Simulation summary

Be2 Bi1 Li2 P1 [P4mm, no. 99] by PBEsol+D3 → hole mass (harmonic mean over directions) 0.229 m_e
Ge1 Mg1 Se2 [P6_3mc, no. 186] by rVV10 → hole mass (harmonic mean over directions) 0.838 m_e, shear modulus (Hill average) 7.94 GPa, Young's modulus (Hill average) 22.21 GPa, elastic constant C11 52.54 GPa, elastic constant C12 37.47 GPa
Bi1 Br6 Li2 Rb1 [R-3, no. 148] by DFT (PBEsol) → hole mass (harmonic mean over directions) 1.819 m_e, shear modulus (Hill average) 6.49 GPa, Young's modulus (Hill average) 16.59 GPa, elastic constant C11 27.43 GPa, elastic constant C12 8.91 GPa, elastic constant C13 6.11 GPa
ordered Cd0.5Hg0.25Zn0.25Te [Amm2, no. 38] by TASK → hole mass (harmonic mean over directions) 0.227 m_e
paraelectric PbBi2Ta2O9 by SCAN → hole mass (harmonic mean over directions) 0.827 m_e, median energy of the optical transitions 6.394 eV
H6 Na1 Pb1 Rh1 [F-43m, no. 216] by AM05 → hole mass (harmonic mean over directions) 0.997 m_e
Al1 Bi3 Ga2 H3 Rb3 [R3, no. 146] by TASK (remark: doubtful) → hole mass (harmonic mean over directions) 0.107 m_e
Y3SbO6 [R-3] by r2SCAN+rVV10 (remark: doubtful) → hole mass (harmonic mean over directions) 2.128 m_e
Bi2Si3O9 [P63/m], -1.2% uniaxial strain along [1-100] by DFT (PBEsol) → hole mass (harmonic mean over directions) 1.918 m_e, energy relative to the unstrained cell 0.887 meV/atom, uniaxial stress, positive in tension -1.451 GPa
H6 Na2 Sn1 [Fm-3m, no. 225] by AM05 → hole mass (harmonic mean over directions) 0.658 m_e
Al2 Ba1 O6 Zr1 [P2_1/c, no. 14] by r2SCAN+rVV10 → hole mass (harmonic mean over directions) 1.497 m_e
zinc selenide [P4_2/mnm, no. 136] by DFT (PBEsol) → hole mass (harmonic mean over directions) 0.286 m_e; vs observed: ZnSe (F-43m): hole mass 0.6 m_e (density-of-states)
Ca1 Se3 Sn1 Sr2 Te1 [Pm, no. 6] by DFT (r2SCAN) → hole mass (harmonic mean over directions) 0.650 m_e, highest zone-centre vibration of the computed cell 206.5 cm⁻¹, energy of mixing from Sr2CaSnTe4 and Sr2CaSnSe4 in the P2/m structure 20.63 meV/atom
α-cadmium diphosphide, pressure: 2 GPa by GLLB-SC → hole mass (harmonic mean over directions) 0.581 m_e
Br6 Hf1 Hg3 Se2 [P2_1/c, no. 14] by DFT-LDA → hole mass (harmonic mean over directions) 2.111 m_e
NaCaAsO4 [I-4] by DFT-LDA (remark: doubtful) → hole mass (harmonic mean over directions) 6.589 m_e
Ga1 I1 O6 Pb1 [P312, no. 149] by r2SCAN+rVV10 → hole mass (harmonic mean over directions) 0.630 m_e
beryllium diphosphide [P2_1/c, no. 14], -0.5% biaxial strain parallel to (010) by DFT (r2SCAN) → hole mass (harmonic mean over directions) 0.423 m_e, energy relative to the unstrained cell 0.558 meV/atom, mean in-plane stress, positive in tension -1.036 GPa
MgV2Cl6 [C2/m] by optPBE-vdW (remark: not the ground state; doubtful) → hole mass (harmonic mean over directions) 5.814 m_e
MgPSe3 [R-3], sheet, 2 layers by r2SCAN+D3(BJ) → hole mass (harmonic mean over directions) 0.564 m_e
Bi2 Ge1 Te4 [R-3m, no. 166], +2% biaxial strain parallel to (10-10) by vdW-DF-C09 → hole mass (harmonic mean over directions) 0.085 m_e, energy relative to the unstrained cell 5.534 meV/atom, mean in-plane stress, positive in tension 1.359 GPa
Ba1 Pt1 S3 [P6_3/mmc, no. 194] by MN15-L → hole mass (harmonic mean over directions) 1.170 m_e
Ba2SiO4 [P21/m], -1.2% biaxial strain in the (100) plane by DFT (r2SCAN) (remark: doubtful: two programs disagree under PBEsol) → hole mass (harmonic mean over directions) 6.117 m_e
C14H6Br2O2 [P-1, no. 2], pressure: 8 GPa by MGGAC (remark: doubtful) → hole mass (harmonic mean over directions) 3.949 m_e
ordered Hg0.25Zn0.75S0.75Se0.25 [R3m, no. 160] by DFT (PBEsol) → hole mass (harmonic mean over directions) 0.268 m_e, shear modulus (Hill average) 26.62 GPa, Young's modulus (Hill average) 70.91 GPa, elastic constant C11 113.2 GPa, elastic constant C12 54.01 GPa
ScTlGeBr6 [P312] by MGGAC → hole mass (harmonic mean over directions) 1.836 m_e
ordered MgS0.25Se0.5Te0.25 [Ama2, no. 40] by DFT (r2SCAN) → hole mass (harmonic mean over directions) 0.543 m_e, median energy of the optical transitions 6.577 eV, energy relative to the I-42m order 13.79 meV/atom
Ga3AlSeTe5 [Cm] by DFT (r2SCAN) → hole mass (harmonic mean over directions) 0.719 m_e
C10H8Br2F2N2Pd [P-1, no. 2], pressure: 0.5 GPa by rVV10 (remark: doubtful) → hole mass (harmonic mean over directions) 2.736 m_e
Ba1 Si1 Sr1 [F-43m, no. 216] by DFT (r2SCAN) (remark: doubtful) → hole mass (harmonic mean over directions) 0.669 m_e
ordered SrS0.25Se0.75 [Cmmm, no. 65] by DFT (PBEsol) → hole mass (harmonic mean over directions) 0.420 m_e, shear modulus (Hill average) 30.41 GPa, Young's modulus (Hill average) 75.07 GPa, Poisson's ratio (Hill average) 0.234, longitudinal speed of sound in a polycrystal 4.452 km/s
H6 In1 Ru1 Tl1 [P312, no. 149] by DFT (PBEsol) → hole mass (harmonic mean over directions) 0.959 m_e, shear modulus (Hill average) 19.01 GPa, Young's modulus (Hill average) 50.06 GPa, elastic constant C11 100.5 GPa, elastic constant C12 61.69 GPa